Computed values

Compound; Symmetry; Method; Result
orthorhombic Ag1 Pt5 Y6; Immm; DFT-r2SCAN; "number of electrons in occupied 4d states per Y atom 2.1; barycentre of the filled part of the Y 4d band referenced to the Fermi energy -2.89 eV; number of electrons in occupied 5d states per Pt atom 9.0; barycentre of the filled part of the Pt 5d band referenced to the Fermi energy -3.49 eV; number of electrons in occupied 4d states per Ag atom 9.7; barycentre of the filled part of the Ag 4d band referenced to the Fermi energy -5.52 eV"
NiMnTe6; R-3; DFT-r2SCAN; "number of electrons in occupied 3d states per Ni atom 8.8; barycentre of the filled part of the Ni 3d band referenced to the Fermi energy -2.52 eV; number of electrons in occupied 3d states per Mn atom 5.6; barycentre of the filled part of the Mn 3d band referenced to the Fermi energy -3.29 eV; number of electrons in occupied 5s states per Te atom 1.9; barycentre of the filled part of the Te 5s band referenced to the Fermi energy -11.55 eV"
La2Ir4SnSi3; P-4m2; DFT-r2SCAN; "number of electrons in occupied 5s states per Sn atom 1.3; barycentre of the filled part of the Sn 5s band referenced to the Fermi energy -8.39 eV; number of electrons in occupied 5p states per Sn atom 2.6; barycentre of the filled part of the Sn 5p band referenced to the Fermi energy -4.11 eV; number of electrons in occupied 3p states per Si atom 2.8; barycentre of the filled part of the Si 3p band referenced to the Fermi energy -4.05 eV"
rhombohedral lanthanum oxyfluoride; -; DFT-r2SCAN; "number of electrons in occupied 2p states per F atom 5.5; occupied F 2p band centre relative to the VBM -3.82 eV"
tetragonal Cu15 Ni4 Pt1; P4/mmm; DFT-r2SCAN; "number of electrons in occupied 3d states per Ni atom 9.0; barycentre of the filled part of the Ni 3d band referenced to the Fermi energy -1.22 eV; number of electrons in occupied 5d states per Pt atom 9.3; barycentre of the filled part of the Pt 5d band referenced to the Fermi energy -3.25 eV; number of electrons in occupied 3d states per Cu atom 9.8; barycentre of the filled part of the Cu 3d band referenced to the Fermi energy -2.79 eV"
hexagonal Ni1 Pb3 Pt2 Y3; P-62m; DFT-r2SCAN; "number of electrons in occupied 4d states per Y atom 2.0; barycentre of the filled part of the Y 4d band referenced to the Fermi energy -2.70 eV; number of electrons in occupied 3d states per Ni atom 8.9; barycentre of the filled part of the Ni 3d band referenced to the Fermi energy -1.92 eV; number of electrons in occupied 5d states per Pt atom 9.0; barycentre of the filled part of the Pt 5d band referenced to the Fermi energy -3.48 eV"
orthorhombic Bi1 O1 Sn1 Sr4; Cmcm; r²SCAN+rVV10; "number of electrons in occupied 5s states per Sn atom 1.7; barycentre of the filled part of the Sn 5s band referenced to the Fermi energy -6.36 eV; number of electrons in occupied 5p states per Sn atom 4.1; barycentre of the filled part of the Sn 5p band referenced to the Fermi energy -0.68 eV; number of electrons in occupied 6s states per Bi atom 1.8; barycentre of the filled part of the Bi 6s band referenced to the Fermi energy -9.91 eV"
Na3AcBi2Se6; C2/m; r²SCAN+rVV10; "number of electrons in occupied 6s states per Bi atom 2.0; occupied Bi 6s band centre relative to the VBM -9.68 eV; number of electrons in occupied 6p states per Bi atom 2.2; number of electrons in occupied 6d states per Ac atom 1.8; number of electrons in occupied 5f states per Ac atom 0.5; occupied Ac 5f band centre relative to the VBM -2.74 eV"
tetragonal La1 Ni1 P1 Rh1 Sn1; P4/nmm; DFT-r2SCAN; "number of electrons in occupied 4d states per Rh atom 8.3; barycentre of the filled part of the Rh 4d band referenced to the Fermi energy -3.11 eV; number of electrons in occupied 5s states per Sn atom 1.3; barycentre of the filled part of the Sn 5s band referenced to the Fermi energy -8.11 eV; number of electrons in occupied 5p states per Sn atom 2.9; barycentre of the filled part of the Sn 5p band referenced to the Fermi energy -3.73 eV"
K2TlCeSe4; P2/m; r²SCAN+rVV10; "number of electrons in occupied 3p states per K atom 6.0; barycentre of the filled part of the K 3p band referenced to the Fermi energy -13.95 eV; number of electrons in occupied 6s states per Tl atom 1.3; barycentre of the filled part of the Tl 6s band referenced to the Fermi energy -6.13 eV; number of electrons in occupied 6p states per Tl atom 1.4; number of electrons in occupied 5d states per Ce atom 1.9"
triclinic Be1 F6 Sn1 Tl2; P1; DFT-r2SCAN; "number of electrons in occupied 5p states per Sn atom 0.9; occupied Sn 5p band centre relative to the VBM -3.30 eV; number of electrons in occupied 2p states per F atom 5.6; occupied F 2p band centre relative to the VBM -3.65 eV"
Zn2In3Ga4; C2/m; DFT-r2SCAN; "number of electrons in occupied 4s states per Ga atom 1.2; barycentre of the filled part of the Ga 4s band referenced to the Fermi energy -5.96 eV; number of electrons in occupied 4p states per Ga atom 2.2; barycentre of the filled part of the Ga 4p band referenced to the Fermi energy -3.61 eV"
tetragonal Ca1 In2 Sc2; P4/mbm; DFT-r2SCAN; "number of electrons in occupied 3d states per Sc atom 1.9; barycentre of the filled part of the Sc 3d band referenced to the Fermi energy -1.38 eV; number of electrons in occupied 5s states per In atom 1.3; barycentre of the filled part of the In 5s band referenced to the Fermi energy -5.84 eV; number of electrons in occupied 5p states per In atom 2.8; barycentre of the filled part of the In 5p band referenced to the Fermi energy -2.10 eV"
monoclinic C8HKN4O2; P2_1/c; r²SCAN+rVV10; "number of electrons in occupied 3p states per K atom 6.0; occupied K 3p band centre relative to the VBM -11.84 eV; number of electrons in occupied 2p states per C atom 2.3; occupied C 2p band centre relative to the VBM -5.74 eV; number of electrons in occupied 2p states per O atom 4.6; occupied O 2p band centre relative to the VBM -4.08 eV"
monoclinic As4 Ca1 Y3; P2/c; r²SCAN+rVV10; "number of electrons in occupied 4d states per Y atom 1.9; number of electrons in occupied 4s states per As atom 1.6; barycentre of the filled part of the As 4s band referenced to the Fermi energy -9.58 eV; number of electrons in occupied 4p states per As atom 4.1; barycentre of the filled part of the As 4p band referenced to the Fermi energy -1.44 eV"
orthorhombic Al3 La2 Sn1; Pmm2; DFT-r2SCAN; "number of electrons in occupied 5s states per Sn atom 1.2; barycentre of the filled part of the Sn 5s band referenced to the Fermi energy -8.12 eV; number of electrons in occupied 5p states per Sn atom 2.9; barycentre of the filled part of the Sn 5p band referenced to the Fermi energy -2.66 eV"